DFT results

When a film of cubic silver chloride (110) on tetragonal copper gallium diselenide (110) is calculated with r2SCAN+rVV10, the work of separation is 0.811 J/m^2, the shortest interatomic distance across the interface is 2.37 Å and the interface dipole barrier is 0.260 eV. When Cmcm Sr2Ta2O7(010) on Pm-3m SrTiO3(110) is calculated with r2SCAN+rVV10, the work of separation is 1.08 J/m^2, the shortest interatomic distance across the interface is 2.39 Å and the interface dipole barrier is -0.313 eV. We ran r2SCAN+rVV10 on a film of monoclinic SrBi2O4(100) on cubic gallium phosphide (110) and found that its work of separation is 0.366 J/m^2, its shortest interatomic distance across the interface is 1.90 Å and its interface dipole barrier is -1.34 eV. We ran r2SCAN+rVV10 on Fm-3m PbF2(110) on P-4m2 HgCdTe2(100) [zincblende (110)] and found that its work of separation is 0.249 J/m^2, its shortest interatomic distance across the interface is 2.23 Å and its interface dipole barrier is -0.782 eV.